{"compound": "Sc3Co3RuPd2In3", "space_group": "Imm2", "method": "r²SCAN", "modulus of rigidity [GPa]": 62, "Young's modulus [GPa]": 160}
{"compound": "intermetallic Ca2IrGa3", "space_group": "P63/mmc", "method": "r²SCAN", "volume [Å3/atom]": 18.9}
{"compound": "intermetallic Ta3CuZn2", "space_group": "P4/mmm", "method": "HSE", "calculated VBM–CBM gap [eV]": 0.00}
{"compound": "lithium dysprosium hafnium sulfide (Li2Dy2HfS6)", "space_group": "C2/m", "method": "r²SCAN", "formation energy [eV per atom]": -2.03}
{"compound": "Fm-3m TiN(100) on I41/amd CaCrO4(100)", "method": "r2SCAN+rVV10", "minimum interfacial distance [Å]": 1.97, "interface dipole [eV]": -2.37}
{"compound": "KAg2MnCl6", "space_group": "P1", "method": "r2SCAN+U+rVV10", "orbital-resolved DOS at EF for Ag 4d (eV⁻¹ per Ag atom)": 0.37, "orbital-resolved DOS at EF for Mn 3d (eV⁻¹ per Mn atom)": 0.038, "orbital-resolved DOS at EF for Cl 3p (eV⁻¹ per Cl atom)": 0.18}
{"compound": "yttrium gallium oxide (YGaO2)", "space_group": "R-3m", "method": "PET-MAD, harmonic, on a structure that the potential relaxed and DFT didn't", "frequency of the softest zone-centre optic mode with a machine-learning interatomic potential (negative when imaginary) [cm^-1]": 69, "ω_max(Γ) (MLIP, no LO-TO splitting) [cm^-1]": 750, "phonon ω_min over cell-doubling q (ML potential, < 0 if imaginary) [cm^-1]": 44, "most negative phonon frequency (MLIP, 0 if no imaginary modes) [cm^-1]": 0, "highest phonon frequency from a machine-learned interatomic potential [cm^-1]": 766, "average phonon frequency from a machine-learning interatomic potential [cm^-1]": 293}
{"compound": "strontium calcium indium nitride (Sr2CaInN)", "space_group": "P4/mmm", "method": "r2SCAN+rVV10", "orbital-resolved DOS at EF for Sr 4d (eV⁻¹ per Sr atom)": 0.35, "orbital-resolved DOS at EF for Ca 3d (eV⁻¹ per Ca atom)": 0.21, "orbital-resolved DOS at EF for In 5s (eV⁻¹ per In atom)": 0.012, "orbital-resolved DOS at EF for In 5p (eV⁻¹ per In atom)": 1.09, "orbital-resolved DOS at EF for N 2p (eV⁻¹ per N atom)": 0.20}
{"compound": "InSnPS6", "space_group": "R3", "method": "MACE-MPA-0 (machine-learned potential)", "frequency of the lowest Γ-point optical mode (negative values denote imaginary frequencies) [cm^-1]": 90.79}
{"compound": "iron gallium boride (Fe6Ga2B)", "space_group": "P4/mmm", "method": "r²SCAN", "net spin moment [Bohr magnetons per atom]": 1.58}
{"compound": "intermetallic MnAl2", "space_group": "Cmmm", "method": "r²SCAN", "lightness (L*)": 81, "a* coordinate in CIELAB color space": 1, "CIELAB yellow-blue coordinate b*": 1, "C*ab": 2}
{"compound": "intermetallic LaSc2Pd2", "space_group": "I4/mmm", "method": "r²SCAN", "unscreened Drude plasma energy [eV]": 3.41, "minimum Drude plasma frequency over polarization directions [eV]": 3.11, "lowest bulk plasmon energy [eV]": 10.48, "negative of the ratio of the real to the imaginary part of the permittivity at 633 nm": 0.35, "solar absorptivity of the opaque material [%]": 41, "luminous transmittance T_lum for a 10 nm thin film [%]": 37}
{"compound": "film of Ir(111) on MgO(001) (rock salt structure)", "method": "r2SCAN+rVV10 with HSE06 band edges", "Schottky barrier Φn [eV]": 4.20}
{"compound": "Cd2SnSiAs4 (1 1 0)", "space_group": "I-4", "method": "r2SCAN+rVV10", "E_surf [J/m2]": 0.73}
{"compound": "P63/mmc WS2(0001) deposited on R-3m GeSb2Te4(0001)", "method": "r2SCAN+rVV10 with HSE06 band edges", "barrier height for holes going from WS2 to GeSb2Te4 [eV]": -0.84}
{"compound": "TiMoGe4", "space_group": "C2/m", "method": "optB88-vdW", "mean density of states in a window of roughly ±0.4 eV centred on EF [states/eV per atom]": 0.401}
{"compound": "Ba2LaTaO6", "space_group": "P21/c", "system": "Mg on La's site, in the growth that favours it most", "method": "r2SCAN with HSE06 band edges", "defect formation energy with EF halfway between the VBM and CBM [eV]": 0.25}
{"compound": "intermetallic TiNbNi2Zn2", "space_group": "P-3m1", "system": "under 20 GPa", "method": "HSE", "frequency of the lowest Γ-point optical mode (negative values denote imaginary frequencies) [cm^-1]": 104.5}
{"compound": "wurtzite-stannite Cu2MgSiSe4", "system": "hole transport", "method": "r2SCAN + SOC", "900 K Seebeck coefficient when doped to 1e+18 carriers per cubic centimeter [μV/K]": 716, "900 K Seebeck coefficient when doped to 1e+19 carriers per cubic centimeter [μV/K]": 520, "900 K Seebeck coefficient when doped to 1e+20 carriers per cubic centimeter [μV/K]": 327, "900 K Seebeck coefficient when doped to 1e+21 carriers per cubic centimeter [μV/K]": 164}
{"compound": "Ti9NbAl2", "space_group": "P4/mmm", "method": "r²SCAN", "ε″ (interband, 3 eV)": 15, "ε″ (interband, 5 eV)": 7.0}
{"compound": "hafnium titanium carbide (Hf5TiC6)", "space_group": "C2/m", "method": "r²SCAN", "lightness (L*)": 72, "a* coordinate in CIELAB color space": 1, "CIELAB yellow-blue coordinate b*": 5, "C*ab": 5}
{"compound": "strontium neodymium oxide (SrNd2O4)", "space_group": "Pnma", "system": "elements: metals", "method": "r²SCAN", "minimum site-exchange energy of two unlike atoms [eV]": 0.57}
{"compound": "Mg2GeSiN4", "space_group": "Pmn21", "system": "C on N's site, site 4b at 0.24 0.81 0.09", "method": "HSE", "remark": "further charges may be stable", "(-/0) CTL above the VBM [eV]": 1.71, "(-/0) CTL below the CBM [eV]": 2.26}
{"compound": "SrPdZrS3", "space_group": "P21/m", "method": "r²SCAN", "density of states at the Fermi energy [per eV per atom]": 0.13}
{"compound": "Hf4Nb2C3P3", "space_group": "C2/c", "method": "r²SCAN", "calculated Eg (with SOC) [eV]": 0.00}
{"compound": "Y5Te5S2", "space_group": "C2/m", "method": "r2SCAN+rVV10", "ε″ (interband, 3 eV)": 6.5, "ε″ (interband, 5 eV)": 9.7}
{"compound": "AuCu3-type ThSn3", "space_group": "Pm-3m", "measured": "density 9.3 g/cm³ (L12, 298 K, X-ray powder diffraction)", "method": "r²SCAN", "modulus of rigidity [GPa]": 28.6, "Young's modulus [GPa]": 76.1, "Poisson's coefficient ν": 0.33, "mass density [g/cm³]": 9.15, "B [GPa]": 74.2, "universal anisotropy": 0.84}
{"compound": "Mg(OH)F (magnesium hydroxyfluoride)", "space_group": "Pnma", "system": "at 300 kelvin", "method": "r²SCAN", "κ-weighted median phonon speed [km/s]": 3.8, "median phonon scattering time for heat-carrying modes [ps]": 4.5}
{"compound": "SrZnOTe (1 0 0)", "space_group": "Cmc21", "system": "10.6 Å thick film", "method": "GGA-PBEsol", "surface ionization potential [eV]": 4.86}
{"compound": "Ga2RuO6", "space_group": "Pmc21", "method": "r²SCAN", "net spin moment [Bohr magnetons per atom]": 0.00}
{"compound": "Pd6BeSb2", "space_group": "P-62m", "method": "r²SCAN", "wavelength of the dip in reflectivity [nm]": 620, "reflectance at the dip [%]": 50}
{"compound": "ThCr2Si2-type BaRu2As2", "system": "Cu at infinite dilution", "method": "r²SCAN", "remark": "it replaces Ru; with a chemical potential of -0.48 eV for the replaced atom", "solution energy relative to the elemental solute [eV]": 0.38}